Compound, Symmetry, Case, Method, Remark, Result
monoclinic NiPt2Co, P2/m, -, r2SCAN meta-GGA, without LO-TO splitting, maximum zone-center phonon frequency (no LO-TO splitting) 251 1/cm
tetragonal Au4Pd4Hf, I4/mmm, "(001) surface, 3.9 Å thick film", PET-OMat-S (machine-learned potential), -, specific surface energy 1.33 J/m^2
Sr4Ti3O10, I4/mmm, -, r2SCAN meta-GGA, -, elastic modulus c11 308 GPa; elastic modulus c12 87.6 GPa; elastic modulus c13 95.2 GPa; elastic modulus c33 290 GPa; elastic modulus c44 90.2 GPa; elastic modulus c66 107 GPa
monoclinic SrP7, P2_1/c, "(10-1) surface, top layer Sr, then P, from the bulk band edges", r2SCAN meta-GGA, -, surface ionization energy 4.11 eV
cubic SnNiTh, F-43m, T/K = 300, r2SCAN meta-GGA, -, phonon frequency below which 50% of the heat is carried 63 1/cm; phonon frequency below which 90% of the heat is carried 106 1/cm
triclinic In3Zr4Hf2Mg3, P-1, -, GGA-PBEsol, -, formation energy -0.18 eV per atom
Sc2In4O9, P-3c1, "Tb on In's site, site 4d at 1/3 2/3 0.31, in the growth that favours it most", r2SCAN with HSE06 band edges, -, formation energy with the Fermi level at midgap 0.18 eV
monoclinic GaCo4Fe, C2/m, -, r2SCAN meta-GGA, -, Fe-site V_zz 2.18 ×10²¹ V/m²; (V_xx − V_yy)/V_zz at the Fe site 0.35; Ga-site V_zz 3.05 ×10²¹ V/m²; (V_xx − V_yy)/V_zz at the Ga site 0.32; Ga NQCC (absolute value) 12.6 MHz; highest zero-field quadrupole resonance frequency of the Ga nuclei 6.42 MHz
tetragonal AlMo4Nb5, P4/mmm, -, r2SCAN meta-GGA, -, DOS at the Fermi level 0.48 per eV per atom
nickel(001) on an alumina(100) (β-gallia structure) substrate, -, -, r2SCAN+rVV10, -, interfacial separation 2.16 angstrom
monoclinic Ta3TiLaO11, C2, -, r2SCAN meta-GGA, -, energy above the hull (EAH) 0.0 meV atom⁻¹; cohesive energy 7.30 eV per atom; crystal density 7.31 g/cc; E_form (SOC) -3.316 eV per atom
triclinic UTe4Br5, P-1, -, r2SCAN+rVV10, -, band center ε_5p − E_VBM of occupied Te states -2.60 eV; Br 4p orbital occupancy per atom 5.3; band center ε_4p − E_VBM of occupied Br states -2.54 eV